* Cs2NaInH6 (space group Fm-3m): OFR2 unit-cell volume 667.9 Å³, number of formula units Z 4
* CuSe2O7 (space group No. 15): r2SCAN+U+rVV10 unit-cell volume 552.0 Å³, number of atoms in the cell 40, volume per atom 13.80 Å³